Calculated properties

r2SCAN+rVV10 run on YZrSb (I4/mmm, No. 139) finished: field gradient Vzz (Y) = -3.85 ×10²¹ V/m², field gradient's asymmetry (Y) = 0.00, field gradient Vzz (Zr) = 0.96 ×10²¹ V/m², field gradient's asymmetry (Zr) = 0.66, quadrupole coupling size (Zr) = 4.09 MHz, highest NQR line (Zr) = 1.15 MHz
r2SCAN+rVV10 run on AgGaSiSe4 (I-4, No. 82) finished: field gradient Vzz (Ag) = 5.62 ×10²¹ V/m², field gradient's asymmetry (Ag) = 0.00, field gradient Vzz (Ga) = 1.96 ×10²¹ V/m², field gradient's asymmetry (Ga) = 0.00, quadrupole coupling size (Ga) = 8.12 MHz, highest NQR line (Ga) = 4.06 MHz
DFT-r2SCAN run on MgTaRhIr (I-4m2, No. 119) finished: field gradient Vzz (Mg) = 0.11 ×10²¹ V/m², field gradient's asymmetry (Mg) = 0.00, quadrupole coupling size (Mg) = 0.522 MHz, highest NQR line (Mg) = 0.157 MHz, field gradient's asymmetry (Ta) = 0.00
DFT-r2SCAN run on Na2NiRh2S6 (C2/m) finished: field gradient Vzz (Na) = -0.40 ×10²¹ V/m², field gradient's asymmetry (Na) = 0.14, quadrupole coupling size (Na) = 1.01 MHz, highest NQR line (Na) = 0.509 MHz, field gradient Vzz (Ni) = 1.95 ×10²¹ V/m², field gradient's asymmetry (Ni) = 0.94
DFT-r2SCAN run on ZrTaGa2 (Pnma, No. 62) finished: field gradient Vzz (Zr) = 7.85 ×10²¹ V/m², field gradient's asymmetry (Zr) = 0.61, quadrupole coupling size (Zr) = 33.4 MHz, highest NQR line (Zr) = 9.44 MHz, field gradient Vzz (Ta) = -10.7 ×10²¹ V/m², field gradient's asymmetry (Ta) = 0.54
r2SCAN+rVV10 run on TlMgTeI (P3m1) finished: field gradient Vzz (Te) = -5.40 ×10²¹ V/m², field gradient's asymmetry (Te) = 0.00, field gradient Vzz (I) = 22.9 ×10²¹ V/m², field gradient's asymmetry (I) = 0.00, quadrupole coupling size (I) = 382 MHz, highest NQR line (I) = 115 MHz
DFT-r2SCAN run on NiPd6Al (Cmmm, No. 65) finished: field gradient Vzz (Ni) = -2.65 ×10²¹ V/m², field gradient's asymmetry (Ni) = 0.64, quadrupole coupling size (Ni) = 10.4 MHz, highest NQR line (Ni) = 5.52 MHz, field gradient Vzz (Al) = 2.04 ×10²¹ V/m², field gradient's asymmetry (Al) = 0.18
r2SCAN+U run on triple perovskite barium cobalt tantalate finished: field gradient Vzz (Co) = 9.99 ×10²¹ V/m², field gradient's asymmetry (Co) = 0.00, quadrupole coupling size (Co) = 101 MHz, highest NQR line (Co) = 21.7 MHz, field gradient Vzz (Ta) = 2.78 ×10²¹ V/m², field gradient's asymmetry (Ta) = 0.01